Calculations on Zr2TiNi2Pd2As4 (Pm) with r²SCAN yield a maximum ρλ over the transport axes of 230 ×10⁻¹⁶ Ω m².
Calculations on WMoSe4 (#164) with HSE06 with spin–orbit coupling yield an intrinsic a-axis thermopower at 900 K of 65 μV K⁻¹.
With r²SCAN+rVV10 with dielectric-dependent hybrid r²SCAN band edges, we obtain for the F-43m AlP (110)/I-42d CuAlS2 (110) interface, lattice match 2 (remark: not checked against measurements) a valence band lineup (film measured from the substrate) of 0.25 eV and a conduction band lineup (film measured from the substrate) of -0.63 eV.
With r²SCAN, we obtain for Ag4Zn (#139) a 4d-projected local density of states at the Fermi level per eV per silver atom of 0.039 and a 3d-projected local density of states at the Fermi level per eV per zinc atom of 0.005.
With r²SCAN, we obtain for La2ZnO2 (I4/mmm) a nearest-neighbour La–O distance of 2.39 Å and a nearest-neighbour La–Zn distance of 3.55 Å.
With r²SCAN with spin–orbit coupling, we obtain for holes in CaCdPb (#189) (remark: The undoped crystal's own electrons and holes change the coefficient by 10 μV/K or more up to 10²⁰ per cm³ at 300 K, up to 10²¹ at 600 K and up to 10²¹ at 900 K, and the second set's often at heavier doping and lower temperature too. Those values, of which some even have their sign reversed, hang on the overlap, and on giving electrons and holes the same relaxation time. r2SCAN can close a real gap. HSE06 gives these bands no gap) an absolute Seebeck coefficient S(T = 300 K) at doping level N = 1e+18 cm⁻³ of -28 μV K⁻¹, an absolute Seebeck coefficient S(T = 300 K) at doping level N = 1e+19 cm⁻³ of -28 μV K⁻¹, an absolute Seebeck coefficient S(T = 300 K) at doping level N = 1e+20 cm⁻³ of -31 μV K⁻¹ and an absolute Seebeck coefficient S(T = 300 K) at doping level N = 1e+21 cm⁻³ of 2 μV K⁻¹.
Calculations on HfSnSe4 (#164) (ε_biax = +1% in the (0001) plane) with r²SCAN+D3(BJ) yield a frequency of the lowest Γ-point optical mode (negative values denote imaginary frequencies) of 20.59 cm-1.
Calculations on RbKCuAs (#11) with HSE06 yield a calculated min. direct gap of 1.86 eV and a bandgap calculated with spin–orbit coupling (SOC) of 1.86 eV.
With r²SCAN+U, we obtain for Na3Fe2(PO4)3 (#15) an energy above hull (E_hull) of 0.0 meV/atom and a crystallographic density Dx of 3.25 g/cm^3.
Calculations on TlLu2F7 (#65) with r²SCAN yield a me* (DOS) of 1.6 m0, an effective density of states in the conduction band at 300 K of 5.2e+19 cm^-3, an energy of the next conduction band above the lowest one of 0.77 eV, a mh of 7.7 m0, a hole density-of-states effective mass of 9.0 m0 and a valence band effective density of states Nv at 300 K of 6.8e+20 cm^-3.
With PBEsol, we obtain for Li2CuAs (#216) a calculated smallest valence-to-conduction band gap at the same k-point of 0.544 eV.
With PET-OMat-S (machine-learned potential), we obtain for Ag6Si (#123) a c44 of 32.21 GPa, an isotropic Poisson ratio (VRH) of 0.373, a longitudinal sound velocity vl (polycrystalline) of 3.530 km/s, a transverse acoustic velocity vT in polycrystalline form of 1.589 km/s and a θD from the mean sound velocity of 202.8 K.
Measurements on Hf2Zn (I4/mmm) find a = 3.25, c = 11.21 Å (MoSi2 type). Calculations on Hf2Zn (#139) with r²SCAN yield a crystallographic density Dx of 11.97 g/cm^3, a mean NN distance of 2.894 Å, a cell parameter a of 3.238 Å, a unit cell dimension c of 11.18 Å and a mean nearest-neighbour (NN) distance of zinc for a coordination number of 14 of 3.125 Å.
Calculations on ScMgBi2 (#160) with r²SCAN+rVV10 yield an average Bader volume of Sc of 13.0 Å^3, an average Bader volume of Mg of 8.0 Å^3 and an average Bader volume of Bi of 45.2 Å^3.
With r²SCAN, we obtain for Y2GeO5 (#15) (at a temperature of 300 K) a median mean free path Λ of thermal energy carriers of 22 nm, a median group velocity of heat-carrying phonons of 2.8 km/s and a κ-weighted median phonon relaxation time of 6.9 ps.
With r²SCAN+rVV10, we obtain for CsRbHgCl4 (#11) a me* (DOS) of 0.60 m0, an effective density of states in the conduction band at 300 K of 1.2e+19 cm^-3, an energy of the next conduction band above the lowest one of 0.48 eV, a mh of 1.3 m0, a hole density-of-states effective mass of 3.0 m0 and a valence band effective density of states Nv at 300 K of 1.3e+20 cm^-3.
With r²SCAN+rVV10 with HSE06 band edges, we obtain for P63/mmc AlTi4N3 (0001)/Pca21 ZrO2 (100), lattice match 4 (remark: this method failed a lab check: a barrier's change between two metals on one substrate) an Ec − EF at the interface of 0.887 eV and an EF − Ev at the interface of 4.61 eV.
Calculations on CeFeSb2 (C2/m) with r²SCAN yield a crystallographic density Dx of 7.37 g/cm^3.
With r²SCAN, we obtain for SrSiTeO6 (#163) an energy above hull (E_hull) of 8 meV/atom, an atomisation energy per atom of 5.17 eV per atom, a crystallographic density Dx of 4.88 g/cm^3 and a ΔEf with SOC of -2.299 eV per atom.
Calculations on LaAuAs (P3m1) with r²SCAN yield a 5d-projected local density of states at the Fermi level per eV per lanthanum atom of 0.94, a 4f-projected local density of states at the Fermi level per eV per lanthanum atom of 0.10, a 5d-projected local density of states at the Fermi level per eV per gold atom of 0.080, a 4s-projected local density of states at the Fermi level per eV per arsenic atom of 0.023 and a 4p-projected local density of states at the Fermi level per eV per arsenic atom of 0.16.
With r²SCAN, we obtain for La2HfO5 (Pnma) a B0 of 123 GPa.
With r²SCAN, we obtain for Y4ZrN5 (#87) a calculated bandgap energy of 0.00 eV.
With HISS, we obtain for K3Ta2BiO9 (#164) (ε_biax = +2.25% in the (0001) plane) a frequency of the lowest Γ-point optical mode (negative values denote imaginary frequencies) of 125.1 cm-1.
With r²SCAN+rVV10, we obtain for Ni5SnTe2 (#139) an average Bader volume of Ni of 12.2 Å^3, an average Bader volume of Sn of 14.9 Å^3 and an average Bader volume of Te of 29.4 Å^3.
With r²SCAN, we obtain for Ba6Re2ON6 (#148) a bandgap calculated with spin–orbit coupling (SOC) of 0.00 eV.
Calculations on the 119Sn Mössbauer spectrum of La2Pd4AlSn3 (#115) with r²SCAN yield a ⟨δ⟩ relative to CaSnO3 or SnO2 of 1.69 mm/s.
With r²SCAN+rVV10, we obtain for Ge–Te glass (49 at.% Ge and 51 at.% Te) (remark: a learned potential made the glass) a mass density ρm of 5.52 g/cm^3.
With v2-sregTM, we obtain for NbMo2O8 (C2/m) a density of states within about 0.4 eV of the Fermi energy of 0.230 states/eV per atom.
Calculations on LaY3Al8 (#160) with r²SCAN yield a cell volume per atom of 20.8 A^3/atom.
Calculations on Ba2SrIn2 (#12) with r²SCAN yield a calculated bandgap energy of 0.00 eV.
Calculations on Mg5RhCu4 (#123) with r²SCAN yield an average Bader volume of Mg of 5.7 Å^3, an average Bader volume of Rh of 26.1 Å^3 and an average Bader volume of Cu of 24.1 Å^3.
With r²SCAN, we obtain for Rh4SnGe3 (Pm) a Vzz at the Sn nucleus of -11.1 ×10²¹ V/m² and a (Vxx − Vyy)/Vzz at the Sn site of 0.28.